Mn3Si3O10 (C2/c) was studied in r²SCAN+U, where its effective electron mass in the c direction equals 4.5 m0, its me* along b equals 25 m0 and its conduction-band effective mass along the bc-plane normal equals 43 m0.
Within r²SCAN+rVV10, tetragonal K4PoSe (P4/mmm) is found to have a theoretical direct band gap of 2.03 eV and a theoretical Eg (with SOC) of 1.48 eV.
orthorhombic Cu2O (Imma) was studied in r2SCAN, where its interband contribution to ε2 at 0.5 eV equals 3.9, its interband contribution to ε2 at 0.75 eV equals 3.6, its interband contribution to ε2 at 1 eV equals 3.3, its interband contribution to ε2 at 1.25 eV equals 3.1, its interband contribution to ε2 at 1.5 eV equals 3.6 and its interband contribution to ε2 at 2 eV equals 4.0.
rhombohedral Ba3V2S8 (R-3m) was studied in r²SCAN+SOC, where its intrinsic σ/τ along the a axis at 900 K equals 0.0020 ×10¹⁸ per Ω m s and its conductivity-to-relaxation-time ratio (undoped, c direction, 900 K) equals 0.0010 ×10¹⁸ per Ω m s.
cubic BiCoS (P213) was studied in r2SCAN, where its theoretical direct band gap equals 0.64 eV and its theoretical Eg (with SOC) equals 0.32 eV.
CaNi3Ge2 (P6/mmm) was studied in r2SCAN, where its width of the hyperbolic frequency range equals 0.00 eV and its mean ε2 over 800–2500 nm (interband only, no Drude term) equals 30.
A sheet of InB3N2P2 was studied in GFN1-xTB (tight binding), where its in-plane ⟨Y2D⟩ equals 89.58 N/m.
Within HSE06, AgMoBr6 (R-3) (remark: In HSE06's run a moment on Mo fell from 1.90 to 1.03 μB. In many like cases that we examined, a state that kept its moment lay lower in HSE06, so this gap may be a higher state's, and far off) is found to have a largest sphere-integrated Mo moment magnitude of 1.03 μ_B.